r2SCAN gives Ca2Ni2Ge (space group Fdd2, No. 43) an interband ε2 (3 eV) of 8.2 and an interband ε2 (5 eV) of 5.1. r2SCAN+rVV10 predicts that SrCaNiZn (space group R3m) has an interband ε2 (3 eV) of 4.6 and an interband ε2 (5 eV) of 1.7. r2SCAN predicts that Mg3PtBi (space group P2_1/m, No. 11) has an interband ε2 (0.5 eV) of 20, an interband ε2 (0.75 eV) of 15, an interband ε2 (1 eV) of 16, an interband ε2 (1.25 eV) of 18, an interband ε2 (1.5 eV) of 20 and an interband ε2 (2 eV) of 25. r2SCAN+rVV10 gives BaTaP (space group P4/nmm, No. 129) an interband ε2 (0.5 eV) of 37, an interband ε2 (0.75 eV) of 26, an interband ε2 (1 eV) of 12, an interband ε2 (1.25 eV) of 9.2, an interband ε2 (1.5 eV) of 8.4 and an interband ε2 (2 eV) of 7.4. r2SCAN+U predicts that LuPu2O4 (space group Fd-3m, No. 227) has an interband ε2 (3 eV) of 1.8 and an interband ε2 (5 eV) of 1.7. r2SCAN gives Sr2ZnGa5 (space group Cmcm, No. 63) an interband ε2 (3 eV) of 18 and an interband ε2 (5 eV) of 5.0. r2SCAN gives Ba2In3Ga5 (space group P-4m2, No. 115) an interband ε2 (0.5 eV) of 50, an interband ε2 (0.75 eV) of 42, an interband ε2 (1 eV) of 29, an interband ε2 (1.25 eV) of 26, an interband ε2 (1.5 eV) of 27 and an interband ε2 (2 eV) of 24. r2SCAN gives RuAl12 (space group Im-3, No. 204) an interband ε2 (0.5 eV) of 63, an interband ε2 (0.75 eV) of 53, an interband ε2 (1 eV) of 60, an interband ε2 (1.25 eV) of 70, an interband ε2 (1.5 eV) of 57 and an interband ε2 (2 eV) of 46. r2SCAN predicts that ScPtCu2 (space group I4/mmm, No. 139) has an interband ε2 (3 eV) of 21 and an interband ε2 (5 eV) of 9.0. r2SCAN gives VMo5Cr4 (space group P4/mmm) an interband ε2 (0.5 eV) of 39, an interband ε2 (0.75 eV) of 39, an interband ε2 (1 eV) of 59, an interband ε2 (1.25 eV) of 45, an interband ε2 (1.5 eV) of 38 and an interband ε2 (2 eV) of 34. r2SCAN predicts that Sc6SnSi2Se3 (space group C2/m) has an interband ε2 (3 eV) of 9.9 and an interband ε2 (5 eV) of 8.1. r2SCAN gives ScZrAl (space group P4/nmm, No. 129) an interband ε2 (0.5 eV) of 75, an interband ε2 (0.75 eV) of 49, an interband ε2 (1 eV) of 38, an interband ε2 (1.25 eV) of 31, an interband ε2 (1.5 eV) of 24 and an interband ε2 (2 eV) of 19.